compound; symmetry; system; method; remark; result
C13H8Cl2O; C2/c; -; r2SCAN+rVV10 shifted to the HSE06 gap; -; "direct-transition absorption onset at α = 1 × 10⁴ cm⁻¹ 3.81 eV; calculated E_onset − Eg 0.06 eV; direct-transition absorption onset at α = 10 × 10⁴ cm⁻¹ 4.07 eV; direct absorption coefficient at 589 nm 0.00 per μm; maximum theoretical PV efficiency for a 0.5-micrometer-thick absorber (direct absorption only) 0.3 %"
Nb2O3; C2/c; 300 K; r²SCAN; -; "50% quantile of the κL-weighted phonon frequency distribution for a 100 nm grain size 124 cm⁻¹; 90% quantile of the κL-weighted phonon frequency distribution for a 100 nm grain size 244 cm⁻¹"
K6CoS4; P63mc; -; r2SCAN+rVV10; -; "pressure coefficient of the band gap dE_g/dP 41.9 meV/GPa; calculated band gap volume deformation potential -1.12 eV; calculated logarithmic volume derivative of the minimum direct bandgap -1.15 eV; d ln M/d ln V 0.02; modulus of hydrostatic compression 26.7 GPa"
Sc2CBr2; R-3m; -; r2SCAN+rVV10; -; energy separation between the two highest valence bands 0.00 eV
amorphous Ge–Te–S (13 at.% Ge, 52 at.% Te and 35 at.% S); -; -; r2SCAN+rVV10; "a learned potential made the glass; this method failed its lab check; its conductivities tend to be low"; AF thermal conductivity at 600 K 0.134 W/(m K)
Hf2V4Fe3C3; C2/c; -; r²SCAN; -; "V-projected spin moment magnitude from a calculation with spin-orbit coupling 0.24 μ_B; Fe-projected spin moment magnitude from a calculation with spin-orbit coupling 2.56 μ_B"
La2Pd2Ge; Immm; -; r²SCAN; -; "lanthanum 5d density of states at the Fermi energy per eV per lanthanum atom 0.32; lanthanum 4f density of states at the Fermi energy per eV per lanthanum atom 0.046; palladium 4d density of states at the Fermi energy per eV per palladium atom 0.10; germanium 4s density of states at the Fermi energy per eV per germanium atom 0.026; germanium 4p density of states at the Fermi energy per eV per germanium atom 0.20"
(110)-oriented LiCdBO3 surface; P-1; d_slab = 4.4 Å; HSE06; -; calculated band gap 4.06 eV